Calculated properties

Formula; Space group; System; Method; Remark; Result; experiment
Hf2MnTl2Se6; C2/m, No. 12; 300 K; r²SCAN+rVV10; -; "median free path of the heat carriers 16 nm; median phonon group velocity (heat-carrying modes) 1.6 km s⁻¹; median relaxation time τ of the heat carriers 11 ps"; -
PtIrCo6; P-6m2, No. 187; -; r²SCAN; -; "volume-normalised absorption cross-section of a small spherical particle in water over 400–700 nm 9.1 μm²/μm³; volume-normalised absorption cross-section of a small spherical particle in water over 700–1350 nm 3.2 μm²/μm³"; -
GaPd4Ca2As3; P-4m2, No. 115; -; r²SCAN; -; "spectral width of the indefinite-permittivity range 0.00 eV; mean imaginary part of the interband dielectric function from 800 to 2500 nm 32"; -
CH4FMgNa3O7P2; P21/m, No. 11; -; HSE06; -; calculated VBM–CBM gap 6.93 eV; -
L12 Pt3Mn; -; -; r²SCAN; -; "largest site-resolved magnetic moment 4.06 μ_B; magnetic polarization J 0.89 T; spin polarization ratio at the Fermi energy (absolute value) 22 %; ferromagnetic stabilization energy relative to the lowest competing magnetic order 29 meV per magnetic atom"; ordered moment = 3.6 μB (Cu3Au type, for Mn, 77 K, atomically ordered), saturation magnetisation = 0.804 T (Cu3Au (L1_2) type, 80 K)
WLuO4; P2/c, No. 13; -; r²SCAN+U; -; me* 3.80 mₑ; -
Ca2NiCu; Amm2; -; r²SCAN; -; "unscreened plasma energy of the conduction electrons 3.92 eV; minimum unscreened ħω_p over polarizations 2.83 eV; lowest-energy plasmon 7.11 eV; localized surface plasmon resonance quality factor −ε1/ε2 at 633 nm 0.23; solar absorptivity of the opaque material 41 %; visible light transmittance of a 10 nm film 33 %"; -
amorphous HfSiO4; -; interstitial H, mean over sites, Fermi level at the valence band's top, against H2 molecules; r²SCAN; "the same calculation in HSE06 failed its lab check; a learned potential made the glass"; "ΔEf (charge state +1) -2.65 eV; ΔEf (charge state 0) 1.61 eV; ΔEf (charge state -1) 3.62 eV"; -
CaCeB2O6; R-3, No. 148; -; r²SCAN; -; "E_above_hull 55 meV/atom; atomization energy per atom 6.66 eV/atom; mass per unit volume 4.01 g/cm³"; -
SnCa6O8; Fm-3m, No. 225; Sn on the Ca site; DD-RSH-CAM; further charges may be stable; "transition level (2+/0) above Ev 4.45 eV; transition level (2+/0) below Ec 2.09 eV"; -
WTa12O33; C2, No. 5; -; r²SCAN; -; mean atomic volume 13.8 Å^3/atom; -
Pd9Cr2V; P4/mmm, No. 123; -; r²SCAN + SOC; -; "magnetic anisotropy energy density 0.44 MJ/m³; magnetocrystalline anisotropy (MCA) 0.16 meV per magnetic atom; spin magnetization μ₀M 0.09 T"; -
GeTa2Te4; P21/c; -; r²SCAN+rVV10; -; "electric field gradient Vzz at Ge -21.3 ×10²¹ V/m²; quadrupole asymmetry parameter for germanium 0.63; Ge NQCC (absolute value) 101 MHz; Ge NQR frequency ν_NQR (highest line) 16.2 MHz"; -
AuBa6As2; C2/m, No. 12; -; r²SCAN+rVV10; -; mass per unit volume 4.37 g/cm³; -
CaNTe; P21/c, No. 14; -; r²SCAN+rVV10; -; "B/G 1.64; P-wave velocity VP 3.62 km s⁻¹; S-wave velocity VS 2.10 km s⁻¹; mean sound speed 2.33 km s⁻¹; Debye temperature TD 224 K; minimum lattice contribution to the thermal conductivity 0.46 W/(m·K)"; -
C18H16CdN14O2; P-1; -; r²SCAN+rVV10 shifted to the HSE06 gap; -; "refractive index at 589 nm for light polarized at 35° to a 1.56; principal refractive index at 589 nm (41° from b) 1.92; principal refractive index at 589 nm (49° from b) 2.21"; -